Compound & Space group & Theory & Mass per unit volume [g/cm^3] & Decomposition energy (negative if stable) [meV/atom] & Cohesive energy Ec [eV per atom] \\
\hline
NaAgSe & #62 & r²SCAN & 5.45 & -22 & 2.91 \\